{"formula": "Mn₂Fe₂PtNi₃", "sg": "C2/m", "xc": "PBEsol", "volume of the conventional unit cell [Å³]": 186.0, "number of atoms in the cell": 16}
{"formula": "TiWZn", "sg": "P4/nmm", "xc": "r2SCAN", "volume of the conventional unit cell (Z = 2) [Å³]": 94.02}
{"formula": "SnSi₇", "sg": "Pm", "xc": "PBE", "volume of the conventional unit cell [Å³]": 176.7, "number of atoms in the cell": 8}
{"formula": "MnFeS2", "sg": "Pccm", "xc": "PBEsol", "volume of the conventional unit cell (Z = 2) [Å³]": 130.0}
{"formula": "YCu₂Al₃", "sg": "P6/mmm", "xc": "PBEsol", "volume of the conventional unit cell [Å³]": 97.32, "number of atoms in the cell": 6, "volume per atom [Å³]": 16.22}
{"formula": "Rb₂PtCl₆", "sg": "Fm3̄m", "xc": "r2SCAN+rVV10", "volume of the conventional unit cell [Å³]": 947.9, "number of formula units Z": 4, "volume per atom [Å³]": 26.33}
{"formula": "AlGaO₃", "sg": "R3c", "xc": "PET-OMAD-S (machine-learned potential)", "volume of the conventional unit cell (hexagonal axes, Z = 6) [Å³]": 273.4, "volume per atom [Å³]": 9.115}
{"formula": "Ga(CO₃)F", "sg": "P2₁", "xc": "r2SCAN+rVV10", "volume of the conventional unit cell [Å³]": 113.8, "number of atoms in the cell": 12}
{"formula": "V₁₅Fe", "sg": "Cmmm", "xc": "PBEsol", "volume of the conventional unit cell (32 atoms) [Å³]": 406.1}
{"formula": "TlHgFCl₂", "sg": "P2₁/m", "xc": "rev-vdW-DF2", "volume of the conventional unit cell [Å³]": 257.1, "number of atoms in the cell": 10}
{"formula": "InLiO", "sg": "P-42m", "xc": "SevenNet-l3i5 (machine-learned potential)", "volume of the conventional unit cell [Å³]": 210.1, "number of atoms in the cell": 12}
{"formula": "Ti3CoS6", "sg": "R-3", "xc": "MACE-MPA-0 (machine-learned potential)", "volume of the conventional unit cell (hexagonal axes, Z = 3) [Å³]": 502.2, "volume per atom [Å³]": 16.74}
{"formula": "Mg₃Zn₅S₅Se₃", "sg": "P3m1", "xc": "LDA", "volume of the conventional unit cell (16 atoms) [Å³]": 336.0, "volume per atom [Å³]": 21.00}
{"formula": "Y₄SiGe₃O₁₄", "sg": "Pm", "xc": "PBEsol", "volume of the conventional unit cell [Å³]": 293.6, "number of atoms in the cell": 22, "volume per atom [Å³]": 13.34}
{"formula": "Zr₂SSe₂Te", "sg": "Cm", "xc": "PBE+D3(BJ)", "volume of the conventional unit cell (12 atoms) [Å³]": 299.4, "volume per atom [Å³]": 24.95}
{"formula": "LaAgAlSi₂", "sg": "I4mm", "xc": "r2SCAN", "volume of the conventional unit cell (Z = 2) [Å³]": 200.9}
{"formula": "Cu₁₈Ni₄Te₁₅", "sg": "P4mm", "xc": "r2SCAN", "volume of the conventional unit cell [Å³]": 796.6, "number of atoms in the cell": 37}
{"formula": "NiAg₃", "sg": "C2/m", "xc": "EAM (force field)", "volume of the conventional unit cell (8 atoms) [Å³]": 127.1}
{"formula": "HfZr", "sg": "R3̄m", "xc": "LDA", "volume of the conventional unit cell (hexagonal axes) [Å³]": 126.6, "number of atoms in the cell": 6, "volume per atom [Å³]": 21.10}
{"formula": "W₄Mo₄Cr", "sg": "Fmmm", "xc": "r2SCAN", "volume of the conventional unit cell (Z = 4) [Å³]": 553.0, "volume per atom [Å³]": 15.36}
{"formula": "B₂NAs", "sg": "R3m", "xc": "PW91", "volume of the conventional unit cell (hexagonal axes) [Å³]": 120.5, "number of formula units Z": 3}
{"formula": "CdHgO₂", "sg": "I4̄2d", "xc": "PBEsol", "volume of the conventional unit cell [Å³]": 269.0, "number of formula units Z": 4}
{"formula": "HgO", "sg": "P6₃mc", "xc": "PBEsol", "volume of the conventional unit cell (Z = 2) [Å³]": 68.58}
{"formula": "MgIn₂Te₄", "sg": "I4̄2m", "xc": "r2SCAN+rVV10", "volume of the conventional unit cell [Å³]": 492.8, "number of formula units Z": 2, "volume per atom [Å³]": 35.20}